Calculated properties

compound & symmetry & system & method & remark & result \\
\hline
rhombohedral Sb2Te3 & R-3m & interstitial Ti & r²SCAN+rVV10 with HSE06 band edges & further charges may be stable & transition level above valence band (+3/+2) 0.12 eV; transition level below conduction band (+3/+2) 0.32 eV; transition level above valence band (+2/+1) 0.41 eV; transition level below conduction band (+2/+1) 0.03 eV \\
CdSc$_{2}$Se$_{4}$ & Fd-3m & Cd$_\text{Sc}$ & HSE06 & - & transition level above valence band (0/-1) 0.04 eV; transition level below conduction band (0/-1) 1.31 eV \\
wurtzite GaN & - & (V$_\text{Ga}$–Zn$_\text{Ga}$) defect complex & r²SCAN & Zn_Ga–v_Ga(+1) can rearrange into a lower defect; the host may rearrange around Zn_Ga–v_Ga(+1); Zn_Ga–v_Ga(0) can rearrange into a lower defect; the host may rearrange around Zn_Ga–v_Ga(0); Zn_Ga–v_Ga can rearrange into a lower defect & transition level above valence band (+1/0) 0.63 eV \\
CdSbP & C2 & H$_\text{i}$ & DD-RSH-CAM & - & transition level above valence band (+1/0) 0.65 eV; transition level below conduction band (+1/0) 0.00 eV \\
zincblende Si$_{0.5}$Ge$_{0.5}$ & F-43m & (F$_\text{i}$–C$_\text{Si}$) defect complex, an ordered alloy & HSE06 & C_Si–F_i(+1) can rearrange into a lower defect; C_Si–F_i(-1) can rearrange into a lower defect & transition level above valence band (+1/-1) 0.63 eV; transition level below conduction band (+1/-1) 0.46 eV \\
HfSiO4 & I41/amd & N on O's site & PBE0 & N_O(+5) may not be converged; the host may rearrange around N_O(+5) & transition level above valence band (+5/+2) 1.32 eV \\
PdTiO$_{4}$ & I4$_{1}$md & V$_\text{O}$, site 8b at 0 0.3 0.5 & r²SCAN with HSE06 band edges & further charges may be stable & transition level above valence band (+1/0) 1.41 eV; transition level below conduction band (+1/0) 0.75 eV \\
SrBiO2Br & Cmcm & Br on O's site & DD-RSH-CAM & further charges may be stable & transition level above valence band (+1/-1) 3.65 eV; transition level below conduction band (+1/-1) 1.62 eV \\
Ga2SiS & I-42d & S vacancy & HSE06 & further charges may be stable & transition level above valence band (+2/0) 0.63 eV; transition level below conduction band (+2/0) 1.48 eV; transition level above valence band (0/-2) 1.30 eV; transition level below conduction band (0/-2) 0.81 eV \\
Ag$_{2}$CdSiSe$_{2}$S$_{2}$ & C2 & V$_\text{Ag}$ & HSE06 & - & transition level above valence band (0/-1) 0.15 eV; transition level below conduction band (0/-1) 1.57 eV \\
ZnAlAsS & R3m & S$_\text{As}$ & r²SCAN with HSE06 band edges & - & transition level above valence band (+1/0) 2.24 eV; transition level below conduction band (+1/0) 0.03 eV \\
2H-WS$_{2}$ & - & Si$_\text{W}$ & HSE06 & - & transition level above valence band (0/-1) 0.26 eV; transition level below conduction band (0/-1) 1.32 eV; transition level above valence band (-1/-2) 0.93 eV; transition level below conduction band (-1/-2) 0.66 eV \\
CaMgSe2 & R-3m & interstitial H & HSE06 & - & transition level above valence band (+1/-1) 1.70 eV; transition level below conduction band (+1/-1) 1.67 eV \\
Sr$_{7}$Hf(BO$_{3}$)$_{6}$ & R-3 & H$_\text{i}$ & HSE06 & - & transition level above valence band (+1/-1) 3.59 eV; transition level below conduction band (+1/-1) 2.53 eV \\
SrAgSF & P4/nmm & V$_\text{S}$ & HSE06 & further charges may be stable; The perfect crystal gains by a distortion that a defect or a carrier set off in another calculation, so it is probably unstable at 0 K, and these numbers are for the undistorted form & transition level above valence band (+2/+1) 0.95 eV; transition level below conduction band (+2/+1) 1.37 eV; transition level above valence band (+1/0) 0.98 eV; transition level below conduction band (+1/0) 1.34 eV \\
Lu2ZrO5 & Cmcm & Cl on O's site, site 8f at 0 0.05 0.62 & r²SCAN with HSE06 band edges & - & transition level above valence band (+1/0) 4.55 eV; transition level below conduction band (+1/0) 1.25 eV; transition level above valence band (0/-1) 5.15 eV; transition level below conduction band (0/-1) 0.65 eV \\
brannerite-type ZnV$_{2}$O$_{6}$ & - & Vac$_\text{Zn}$ & HSE06 & - & transition level above valence band (+4/+3) 0.42 eV; transition level below conduction band (+4/+3) 3.56 eV; transition level above valence band (+3/+2) 0.85 eV; transition level below conduction band (+3/+2) 3.14 eV \\
Sr$_{2}$Zr$_{3}$O$_{8}$ & C2/m & Zr$_\text{Sr}$ & DD-RSH-CAM & further charges may be stable & transition level above valence band (+2/+1) 6.17 eV; transition level below conduction band (+2/+1) 1.02 eV \\
columbite MgNb$_{2}$O$_{6}$ & - & H$_\text{i}$ & r²SCAN with HSE06 band edges & - & transition level above valence band (+1/0) 4.21 eV; transition level below conduction band (+1/0) 0.99 eV; transition level above valence band (0/-1) 5.03 eV; transition level below conduction band (0/-1) 0.17 eV \\
SiSe2 & P21/c & N on Se's site, site 4e at 0.42 0.17 0.4 & r²SCAN+rVV10 with HSE06 band edges & further charges may be stable & transition level above valence band (0/-1) 0.82 eV; transition level below conduction band (0/-1) 2.26 eV \\
orthorhombic Ba$_{2}$In$_{2}$O$_{5}$ & - & N$_\text{O}$, site 4b at 0.25 0.63 0.37 & r²SCAN with HSE06 band edges & - & transition level above valence band (0/-1) 1.41 eV; transition level below conduction band (0/-1) 0.77 eV \\
CuAlBr$_{4}$ & P-42c & H$_\text{i}$ & HSE06 & - & transition level above valence band (+1/0) 1.36 eV; transition level below conduction band (+1/0) 2.62 eV; transition level above valence band (0/-1) 1.76 eV; transition level below conduction band (0/-1) 2.23 eV \\
BiInO$_{3}$ & Pna2$_{1}$ & In$_\text{i}$ & HSE06 & - & transition level above valence band (+3/+1) 2.62 eV; transition level below conduction band (+3/+1) 1.56 eV \\
CuAu-I ordered In$_{0.5}$Ga$_{0.5}$As & - & (V$_\text{Ga}$–Si$_\text{In}$) defect complex, an ordered alloy & r²SCAN & Si_In–v_Ga can rearrange into a lower defect & transition level above valence band (-1/-2) 0.24 eV \\